DFT results

[r²SCAN+rVV10] Ba₄S [Pm-3m, cubic]: Ba 5d partial density of states at the Fermi level per eV per Ba atom = 1.08, S 3p partial density of states at the Fermi level per eV per S atom = 0.064
[r²SCAN] Zr₄Ag₅ [I4/mmm, tetragonal]: Zr 4d partial density of states at the Fermi level per eV per Zr atom = 0.97, Ag 4d partial density of states at the Fermi level per eV per Ag atom = 0.060
[r²SCAN] MoNi9Ga2 [P4/mmm]: Mo 4d partial density of states at the Fermi level per eV per Mo atom = 0.76, Ni 3d partial density of states at the Fermi level per eV per Ni atom = 0.36, Ga 4s partial density of states at the Fermi level per eV per Ga atom = 0.024, Ga 4p partial density of states at the Fermi level per eV per Ga atom = 0.13
[r²SCAN] YRh2Bi2 [Pmmn]: Y 4d partial density of states at the Fermi level per eV per Y atom = 0.29, Rh 4d partial density of states at the Fermi level per eV per Rh atom = 0.66, Bi 6s partial density of states at the Fermi level per eV per Bi atom = 0.048, Bi 6p partial density of states at the Fermi level per eV per Bi atom = 0.38
[r²SCAN] Sc3PTe2 [C2/m]: Sc 3d partial density of states at the Fermi level per eV per Sc atom = 1.03, P 3p partial density of states at the Fermi level per eV per P atom = 0.031, Te 5s partial density of states at the Fermi level per eV per Te atom = 0.004, Te 5p partial density of states at the Fermi level per eV per Te atom = 0.067
[r²SCAN] Mn₅Co₄Ru [P4/mmm, tetragonal]: Mn 3d partial density of states at the Fermi level per eV per Mn atom = 0.56, Co 3d partial density of states at the Fermi level per eV per Co atom = 0.60, Ru 4d partial density of states at the Fermi level per eV per Ru atom = 0.79
[r²SCAN] ScPd₂Si [Cmcm, orthorhombic]: Sc 3d partial density of states at the Fermi level per eV per Sc atom = 0.56, Pd 4d partial density of states at the Fermi level per eV per Pd atom = 0.18, Si 3p partial density of states at the Fermi level per eV per Si atom = 0.40
[r²SCAN] Cu₂Zn₃Ga [C2/m, monoclinic]: Cu 3d partial density of states at the Fermi level per eV per Cu atom = 0.058, Zn 3d partial density of states at the Fermi level per eV per Zn atom = 0.006, Ga 4s partial density of states at the Fermi level per eV per Ga atom = 0.042, Ga 4p partial density of states at the Fermi level per eV per Ga atom = 0.33
[r²SCAN] Mg₃Ir₄Ga₄ [Immm, orthorhombic]: Ir 5d partial density of states at the Fermi level per eV per Ir atom = 0.33, Ga 4s partial density of states at the Fermi level per eV per Ga atom = 0.061, Ga 4p partial density of states at the Fermi level per eV per Ga atom = 0.33
[r²SCAN] TiWB [Cmcm, orthorhombic]: Ti 3d partial density of states at the Fermi level per eV per Ti atom = 0.61, W 5d partial density of states at the Fermi level per eV per W atom = 0.46, B 2p partial density of states at the Fermi level per eV per B atom = 0.11
[r²SCAN] OsSi [Pm-3m]: Os 5d partial density of states at the Fermi level per eV per Os atom = 0.11, Si 3p partial density of states at the Fermi level per eV per Si atom = 0.042
[r²SCAN] Ag₂Au₃Sn [Cmmm, orthorhombic]: Ag 4d partial density of states at the Fermi level per eV per Ag atom = 0.050, Au 5d partial density of states at the Fermi level per eV per Au atom = 0.079, Sn 5s partial density of states at the Fermi level per eV per Sn atom = 0.094, Sn 5p partial density of states at the Fermi level per eV per Sn atom = 0.54
[r²SCAN] BaSrCu₂As₄ [Amm2, orthorhombic]: Ba 5d partial density of states at the Fermi level per eV per Ba atom = 0.13, Sr 4d partial density of states at the Fermi level per eV per Sr atom = 0.12, Cu 3d partial density of states at the Fermi level per eV per Cu atom = 0.14, As 4s partial density of states at the Fermi level per eV per As atom = 0.031, As 4p partial density of states at the Fermi level per eV per As atom = 0.36
[r²SCAN+U] Sr₃Ca₅Mn₇FeO₂₄ [Cm, monoclinic]: Sr 4d partial density of states at the Fermi level per eV per Sr atom = 0.002, Ca 3d partial density of states at the Fermi level per eV per Ca atom = 0.002, Mn 3d partial density of states at the Fermi level per eV per Mn atom = 0.020, Fe 3d partial density of states at the Fermi level per eV per Fe atom = 0.20, O 2p partial density of states at the Fermi level per eV per O atom = 0.061
[r²SCAN] Ca₂Ni₂Ge₃ [Cmcm, orthorhombic]: Ca 3d partial density of states at the Fermi level per eV per Ca atom = 0.27, Ni 3d partial density of states at the Fermi level per eV per Ni atom = 0.62, Ge 4s partial density of states at the Fermi level per eV per Ge atom = 0.022, Ge 4p partial density of states at the Fermi level per eV per Ge atom = 0.36
[r²SCAN] Y2Rh12Ge7 [P-6]: Y 4d partial density of states at the Fermi level per eV per Y atom = 0.26, Rh 4d partial density of states at the Fermi level per eV per Rh atom = 0.38, Ge 4s partial density of states at the Fermi level per eV per Ge atom = 0.027, Ge 4p partial density of states at the Fermi level per eV per Ge atom = 0.19
[r²SCAN] Sc₄NbRh₅ [P4/mmm, tetragonal]: Sc 3d partial density of states at the Fermi level per eV per Sc atom = 0.25, Nb 4d partial density of states at the Fermi level per eV per Nb atom = 1.65, Rh 4d partial density of states at the Fermi level per eV per Rh atom = 0.45
[r²SCAN] Ni₅Ga₃Sn₂ [Cmcm, orthorhombic]: Ni 3d partial density of states at the Fermi level per eV per Ni atom = 0.45, Ga 4s partial density of states at the Fermi level per eV per Ga atom = 0.037, Ga 4p partial density of states at the Fermi level per eV per Ga atom = 0.21, Sn 5s partial density of states at the Fermi level per eV per Sn atom = 0.040, Sn 5p partial density of states at the Fermi level per eV per Sn atom = 0.26
[r²SCAN] Y₂Co₃Ru₃B₄ [P2/m, monoclinic]: Y 4d partial density of states at the Fermi level per eV per Y atom = 0.34, Co 3d partial density of states at the Fermi level per eV per Co atom = 0.60, Ru 4d partial density of states at the Fermi level per eV per Ru atom = 0.56, B 2p partial density of states at the Fermi level per eV per B atom = 0.19
[r²SCAN] Ca₂Pd₄InAs₃ [P-4m2, tetragonal]: Ca 3d partial density of states at the Fermi level per eV per Ca atom = 0.32, Pd 4d partial density of states at the Fermi level per eV per Pd atom = 0.39, In 5s partial density of states at the Fermi level per eV per In atom = 0.11, In 5p partial density of states at the Fermi level per eV per In atom = 0.39, As 4s partial density of states at the Fermi level per eV per As atom = 0.045, As 4p partial density of states at the Fermi level per eV per As atom = 0.56
[r²SCAN+rVV10] Y₄TeS₂ [R-3m, rhombohedral]: Y 4d partial density of states at the Fermi level per eV per Y atom = 0.48, Te 5s partial density of states at the Fermi level per eV per Te atom = 0.003, Te 5p partial density of states at the Fermi level per eV per Te atom = 0.042, S 3p partial density of states at the Fermi level per eV per S atom = 0.051
[r²SCAN] BaSr₂Ca₂ [P4/mbm, tetragonal]: Ba 5d partial density of states at the Fermi level per eV per Ba atom = 0.90, Sr 4d partial density of states at the Fermi level per eV per Sr atom = 0.87, Ca 3d partial density of states at the Fermi level per eV per Ca atom = 0.51
[r²SCAN] Y₃Ir₂Si₄ [C2/m, monoclinic]: Y 4d partial density of states at the Fermi level per eV per Y atom = 0.75, Ir 5d partial density of states at the Fermi level per eV per Ir atom = 0.43, Si 3p partial density of states at the Fermi level per eV per Si atom = 0.31
[r²SCAN] RbCuMnS₃ [P2₁/m, monoclinic]: Cu 3d partial density of states at the Fermi level per eV per Cu atom = 0.20, Mn 3d partial density of states at the Fermi level per eV per Mn atom = 0.47, S 3p partial density of states at the Fermi level per eV per S atom = 0.35
[r²SCAN] YGa₃ [P6₃/mmc, hexagonal]: Y 4d partial density of states at the Fermi level per eV per Y atom = 0.37, Ga 4s partial density of states at the Fermi level per eV per Ga atom = 0.029, Ga 4p partial density of states at the Fermi level per eV per Ga atom = 0.17
[r²SCAN] Ta₃SiC₂ [P6₃/mmc, hexagonal]: Ta 5d partial density of states at the Fermi level per eV per Ta atom = 0.63, Si 3p partial density of states at the Fermi level per eV per Si atom = 0.46, C 2p partial density of states at the Fermi level per eV per C atom = 0.16
[r²SCAN] Nb12NiAl3 [Pmmm]: Nb 4d partial density of states at the Fermi level per eV per Nb atom = 1.30, Ni 3d partial density of states at the Fermi level per eV per Ni atom = 0.96, Al 3p partial density of states at the Fermi level per eV per Al atom = 0.34
[r²SCAN] Mo₂SiP [Imm2, orthorhombic]: Mo 4d partial density of states at the Fermi level per eV per Mo atom = 0.85, Si 3p partial density of states at the Fermi level per eV per Si atom = 0.13, P 3p partial density of states at the Fermi level per eV per P atom = 0.13
[r²SCAN] La₃MgAl₈ [R3m, rhombohedral]: La 5d partial density of states at the Fermi level per eV per La atom = 1.06, La 4f partial density of states at the Fermi level per eV per La atom = 0.12, Al 3p partial density of states at the Fermi level per eV per Al atom = 0.42
[r²SCAN] Ba₂Rh₃IrSn₄ [P-4m2, tetragonal]: Ba 5d partial density of states at the Fermi level per eV per Ba atom = 0.48, Rh 4d partial density of states at the Fermi level per eV per Rh atom = 0.63, Ir 5d partial density of states at the Fermi level per eV per Ir atom = 0.49, Sn 5s partial density of states at the Fermi level per eV per Sn atom = 0.051, Sn 5p partial density of states at the Fermi level per eV per Sn atom = 0.51
[r²SCAN] Zr₆Pd₅Cu [P-1, triclinic]: Zr 4d partial density of states at the Fermi level per eV per Zr atom = 1.09, Pd 4d partial density of states at the Fermi level per eV per Pd atom = 0.22, Cu 3d partial density of states at the Fermi level per eV per Cu atom = 0.14
[r²SCAN] Pd₃AuIn [Cmcm, orthorhombic]: Pd 4d partial density of states at the Fermi level per eV per Pd atom = 0.37, Au 5d partial density of states at the Fermi level per eV per Au atom = 0.097, In 5s partial density of states at the Fermi level per eV per In atom = 0.14, In 5p partial density of states at the Fermi level per eV per In atom = 0.31